Calculated properties

[r2SCAN] CoAl5 in Pmma: colour parameter L* = 83, a* = 2, b* (CIELAB color) = -3, chroma (C*ab) = 3
[r2SCAN] Ru2PdAl3 in P4/mmm: colour parameter L* = 69, a* = -3, b* (CIELAB color) = -2, chroma (C*ab) = 4
[r2SCAN] orthorhombic Y2NiIr in Amm2, No. 38: colour parameter L* = 81, a* = 0.00, b* (CIELAB color) = 2, chroma (C*ab) = 2
[r2SCAN] tetragonal La2In3 in P4/mbm, No. 127: colour parameter L* = 79, a* = 2, b* (CIELAB color) = 1, chroma (C*ab) = 2
[r2SCAN] MgAl5 in P-6m2: colour parameter L* = 97, a* = 0.00, b* (CIELAB color) = 0.00, chroma (C*ab) = 0.00
[r2SCAN] tetragonal MoNiRhPt in I-4m2, No. 119: colour parameter L* = 85, a* = 0.00, b* (CIELAB color) = -6, chroma (C*ab) = 6
[r2SCAN] hexagonal SrPd in P63/mmc, No. 194: colour parameter L* = 69, a* = -4, b* (CIELAB color) = 1, chroma (C*ab) = 4
[r2SCAN] orthorhombic Ti2Ga3Al in Cmmm, No. 65: colour parameter L* = 78, a* = -3, b* (CIELAB color) = 3, chroma (C*ab) = 4
[r2SCAN+rVV10] tetragonal SrSnSb2 in I4/mcm, No. 140: colour parameter L* = 76, a* = -2, b* (CIELAB color) = 2, chroma (C*ab) = 3
[r2SCAN] orthorhombic Zr5Bi in Cmmm, No. 65: colour parameter L* = 78, a* = -2, b* (CIELAB color) = -2, chroma (C*ab) = 3
[r2SCAN] hexagonal Li3AuHg2In3 in P-62m, No. 189: colour parameter L* = 85, a* = -3, b* (CIELAB color) = -2, chroma (C*ab) = 4
[r2SCAN] tetragonal Ti3Mn2Au in P4/mmm, No. 123: colour parameter L* = 74, a* = 4, b* (CIELAB color) = 2, chroma (C*ab) = 5
[r2SCAN] tetragonal Ta4Nb4Pd in I4/mmm, No. 139: colour parameter L* = 82, a* = 1, b* (CIELAB color) = 4, chroma (C*ab) = 5
[r2SCAN] orthorhombic Ca6Au5Sb in Immm, No. 71: colour parameter L* = 80, a* = -4, b* (CIELAB color) = 14, chroma (C*ab) = 14
[r2SCAN] monoclinic La5B2O2N4 in C2/m, No. 12: colour parameter L* = 43, a* = 11, b* (CIELAB color) = -8, chroma (C*ab) = 13
[r2SCAN] orthorhombic Sr3Mg4Ge4 in Immm, No. 71: colour parameter L* = 77, a* = 1, b* (CIELAB color) = -8, chroma (C*ab) = 8
[r2SCAN] orthorhombic NdAgAs2 in Pnma, No. 62: colour parameter L* = 74, a* = 0.00, b* (CIELAB color) = -1, chroma (C*ab) = 1
[r2SCAN+rVV10] tetragonal Sn5AsTe4 in I4, No. 79: colour parameter L* = 88, a* = 3, b* (CIELAB color) = 3, chroma (C*ab) = 4
[r2SCAN] Hf2Pd2Ga3 in C2/m: colour parameter L* = 80, a* = -2, b* (CIELAB color) = 3, chroma (C*ab) = 3
[r2SCAN] cubic Ti6Pt7Ga16 in Fm-3m, No. 225: colour parameter L* = 80, a* = 0.00, b* (CIELAB color) = 4, chroma (C*ab) = 4
[r2SCAN] Mg3Si2 in P4/mbm: colour parameter L* = 77, a* = 0.00, b* (CIELAB color) = -1, chroma (C*ab) = 1
[r2SCAN] LaRh4Ga6 in P-6m2: colour parameter L* = 82, a* = 0.00, b* (CIELAB color) = 7, chroma (C*ab) = 7
[r2SCAN] tetragonal CoNiCu in P4/nmm, No. 129: colour parameter L* = 86, a* = -2, b* (CIELAB color) = 5, chroma (C*ab) = 6
[r2SCAN] Hf5Ru4Zn in P4/mmm: colour parameter L* = 77, a* = 1, b* (CIELAB color) = 4, chroma (C*ab) = 4
[r2SCAN+rVV10] trigonal InTi3S6 in P-3m1, No. 164: colour parameter L* = 71, a* = -2, b* (CIELAB color) = 11, chroma (C*ab) = 11
[r2SCAN] hexagonal CrNi5 in P-62m, No. 189: colour parameter L* = 84, a* = 3, b* (CIELAB color) = 4, chroma (C*ab) = 5
[r2SCAN+rVV10] monoclinic gold(I) fluoride (AuF) in P21/m, No. 11: colour parameter L* = 66, a* = -1, b* (CIELAB color) = 3, chroma (C*ab) = 3
[r2SCAN] hexagonal AuNbSe2 in P63/mmc, No. 194: colour parameter L* = 64, a* = 6, b* (CIELAB color) = -4, chroma (C*ab) = 7
[r2SCAN] tetragonal MnNiRh4Ga2 in P4/mmm, No. 123: colour parameter L* = 79, a* = -1, b* (CIELAB color) = 0.00, chroma (C*ab) = 1
[r2SCAN] Mg2Pd3Sb2 in R3m: colour parameter L* = 65, a* = -8, b* (CIELAB color) = -12, chroma (C*ab) = 14
[r2SCAN] BaMg2Si2 in P4/nmm: colour parameter L* = 73, a* = 1, b* (CIELAB color) = -4, chroma (C*ab) = 4
[r2SCAN] tetragonal tin monophosphide (SnP) in I4mm, No. 107: colour parameter L* = 77, a* = -2, b* (CIELAB color) = -11, chroma (C*ab) = 11